Calculated properties

When SnSi8C in R3m is calculated with MACE-MPA-0 (machine-learned potential), the unit cell volume (hexagonal axes) is 593.7 Å³ and the number of formula units Z is 3.
When Sb2SSeI2 in Pm is calculated with rVV10, the cell volume V (Z = 1) is 204.9 Å³.
When Bi2Te3-type diindium tritelluride in R-3m is calculated with rVV10, the volume of the unit cell (hexagonal axes, 15 atoms) is 483.2 Å³.
When Sn(OH)Br in P21/c is calculated with r²SCAN+rVV10, the unit-cell volume is 1247 Å³ and the number of atoms in the cell is 64.
When FeRu4In5 in P4/mmm is calculated with MACE-MPA-0 (machine-learned potential), the unit cell volume (10 atoms) is 169.7 Å³.
We ran DFT (PBEsol) on ReSSe in F-43m and found that its unit cell volume (48 atoms) is 885.2 Å³.
When NbIrTiAl in F-43m is calculated with OFR2 (remark: not the ground state), the conventional cell volume is 248.8 Å³ and the number of formula units Z is 4.
When CdZn2S3 in P31m is calculated with DFT (PBEsol), the cell volume is 251.2 Å³ and the number of atoms in the cell is 12.
When Mg3Zn3S2TeSe3 in Cm is calculated with DFT (PBEsol), the cell volume V (Z = 2) is 574.8 Å³.
We ran r²SCAN+rVV10 on CsRb2Cl3 in Immm and found that its volume of the unit cell is 447.0 Å³ and its number of formula units Z is 2.
When CoPt6In in P4/mmm is calculated with r2SCAN meta-GGA, the unit-cell volume is 122.9 Å³, the number of atoms in the cell is 8 and the volume per atom is 15.36 Å³.
We ran DFT-LDA on VPb2Br6 in C2/m and found that its unit-cell volume (18 atoms) is 490.5 Å³.